Calculated properties

- MnSi2B2O8 [P-3]: r2SCANh band gap by r2SCANh 5.97 eV, excess of the least direct gap over the band gap by r2SCANh 0.04 eV
- Gd3BO3S3 [P-1]: r²SCAN electrons per atom (filled shells, O 2p) 4.9, band centre from the valence band top (filled shells, O 2p) -4.47 eV, electrons per atom (filled shells, S 3p) 4.7, band centre from the valence band top (filled shells, S 3p) -1.86 eV